{"formula": "RbBaVF6", "sg": "P3m1", "xc": "r²SCAN+U", "computed least direct gap [eV]": 1.90}
{"formula": "LiInS2", "sg": "Fd-3m", "xc": "HSE", "computed least direct gap [eV]": 2.83, "measured": "LiInS2 (Pna21): band gap = 3.6 eV"}